{"compound": "Rb2LiPBr6", "space_group": "Fm-3m", "method": "r2SCAN+SOC", "valence spin splitting [meV]": 0.00, "valence spin splitting coefficient α [eV Å]": 0.00, "conduction spin splitting [meV]": 0.00, "conduction spin splitting coefficient α [eV Å]": 0.00}
{"compound": "La8Ge3Te4S(01-12) slab", "space_group": "R-3m", "method": "r2SCAN+rVV10", "surface energy [J/m2]": 0.72}
{"compound": "Pd2ScF8", "space_group": "C2/m", "method": "DFT (r2SCAN)", "largest spin moment within a sphere [μB]": 0.29}
{"compound": "W5Ir4Ni", "space_group": "P4/mmm", "method": "DFT (r2SCAN)", "lattice constant a [Å]": 2.745, "lattice constant c [Å]": 19.30, "density [g/cm³]": 19.95, "mean distance to the nearest neighbour [Å]": 2.716, "shortest distance between two atoms [Å]": 2.650}